With r²SCAN, we obtain for MgFeRuP2 (I-4m2, #119) a Fe-3d N(EF) per eV per Fe atom of 1.08, a Ru-4d N(EF) per eV per Ru atom of 0.54 and a P-3p N(EF) per eV per P atom of 0.14.

Calculations on La2CrPdAs2O2 (P-4m2, #115) with r²SCAN yield an O-2p N(EF) per eV per O atom of 0.024.

With r2SCAN+rVV10, we obtain for Ba2VSe5 (Cm, #8) a Ba-5d N(EF) per eV per Ba atom of 0.073, a V-3d N(EF) per eV per V atom of 0.18 and a Se-4p N(EF) per eV per Se atom of 0.27.

With r²SCAN, we obtain for Ba3Ru2TaO9 (P63/mmc, #194) a Ba-5d N(EF) per eV per Ba atom of 0.040, a Ru-4d N(EF) per eV per Ru atom of 1.06, a Ta-5d N(EF) per eV per Ta atom of 0.040 and an O-2p N(EF) per eV per O atom of 0.13.

With r²SCAN, we obtain for TiCo3Zn2 (Cmmm, #65) a Ti-3d N(EF) per eV per Ti atom of 0.23, a Co-3d N(EF) per eV per Co atom of 0.36 and a Zn-3d N(EF) per eV per Zn atom of 0.015.

Calculations on eta-carbide Mo6Ni6C with r²SCAN yield a Mo-4d N(EF) per eV per Mo atom of 0.93, a Ni-3d N(EF) per eV per Ni atom of 1.00 and a C-2p N(EF) per eV per C atom of 0.095.

Calculations on Sc6Co2In (Immm, #71) with r²SCAN yield a Sc-3d N(EF) per eV per Sc atom of 0.74, a Co-3d N(EF) per eV per Co atom of 0.48, an In-5s N(EF) per eV per In atom of 0.015 and an In-5p N(EF) per eV per In atom of 0.19.

Calculations on CsRb3Np2Te6 (C2/m, #12) with r2SCAN+rVV10 yield a Np-6d N(EF) per eV per Np atom of 0.073, a Np-5f N(EF) per eV per Np atom of 0.51, a Te-5s N(EF) per eV per Te atom of 0.002 and a Te-5p N(EF) per eV per Te atom of 0.18.

Calculations on SrNiIn2 (Cmcm, #63) with r²SCAN yield a Sr-4d N(EF) per eV per Sr atom of 0.51, a Ni-3d N(EF) per eV per Ni atom of 0.49, an In-5s N(EF) per eV per In atom of 0.043 and an In-5p N(EF) per eV per In atom of 0.51.

Calculations on MnNiAs (Pnma, #62) with r²SCAN yield a Mn-3d N(EF) per eV per Mn atom of 0.13, a Ni-3d N(EF) per eV per Ni atom of 0.28, an As-4s N(EF) per eV per As atom of 0.030 and an As-4p N(EF) per eV per As atom of 0.21.

With r²SCAN, we obtain for GdCoAl5 (P4/mmm, #123) a Gd-5d N(EF) per eV per Gd atom of 0.36, a Gd-4f N(EF) per eV per Gd atom of 0.031, a Co-3d N(EF) per eV per Co atom of 0.43 and an Al-3p N(EF) per eV per Al atom of 0.15.

Calculations on CaTiRuO6 (P-3) with r²SCAN yield a Ca-3d N(EF) per eV per Ca atom of 0.050, a Ti-3d N(EF) per eV per Ti atom of 0.080, a Ru-4d N(EF) per eV per Ru atom of 1.52 and an O-2p N(EF) per eV per O atom of 0.40.